First-principles data

compound & symmetry & theory & result \\
\hline
Mn3Al4 & C2/m & r2SCAN & E_above_hull 121 meV per atom; E_coh 3.62 eV/atom; DOS at E_F 0.53 per eV per atom; Sommerfeld constant without mass enhancement 8.68 mJ/(mol K²); mass per unit volume 4.49 g/cm³ \\
BaSr3Ir & P21 & r²SCAN+rVV10 & E_above_hull 16 meV per atom; E_coh 3.28 eV/atom; DOS at E_F 0.61 per eV per atom; Sommerfeld constant without mass enhancement 7.15 mJ/(mol K²); mass per unit volume 4.33 g/cm³; formation energy with SOC -0.120 eV/atom \\